{"formula": "FeRh7", "sg": "Fm-3m", "xc": "r2SCAN meta-GGA", "permittivity at 633 nm (ε1)": -33, "permittivity at 633 nm (ε2)": 33}
{"formula": "InGaBi", "sg": "P21/m", "xc": "r2SCAN+rVV10", "reflectance (450 nm) [%]": 83, "reflectance (550 nm) [%]": 82, "reflectance (633 nm) [%]": 80, "reflectance (650 nm) [%]": 81}